Simulation summary

amorphous Sb24Ge8S68 was studied in r²SCAN+rVV10 (remark: a learned potential made the glass), where its constant-volume specific heat (harmonic approximation, 500 K) equals 0.423 J/g·K and its constant-volume specific heat (harmonic approximation, 600 K) equals 0.428 J/g·K.
Within r²SCAN+rVV10, amorphous lanthanum titanium silicon oxide (Ti/(La+Ti+Si) = 0.37, Si/(La+Ti+Si) = 0.24) (remark: a learned potential made the glass) is found to have a constant-volume specific heat (harmonic approximation, 100 K) of 0.202 J/g·K, a constant-volume specific heat (harmonic approximation, 150 K) of 0.299 J/g·K, a constant-volume specific heat (harmonic approximation, 200 K) of 0.374 J/g·K, a constant-volume specific heat (harmonic approximation, 250 K) of 0.430 J/g·K, a constant-volume specific heat (harmonic approximation, 300 K) of 0.473 J/g·K and a constant-volume specific heat (harmonic approximation, 400 K) of 0.531 J/g·K.